First-principles data

Task: estimate the evGW0 from r2SCAN result for AlCNSi (Pmn2₁).
Answer: lowest direct quasiparticle bandgap at the evGW₀ level 5.44 eV

Task: estimate the evGW0 from r2SCAN result for Sr2(CN2)Cl2 (C2/m).
Answer: lowest direct quasiparticle bandgap at the evGW₀ level 7.35 eV

Task: estimate the evGW0 from r2SCAN result for InNOZn (P3m1).
Answer: lowest direct quasiparticle bandgap at the evGW₀ level 1.08 eV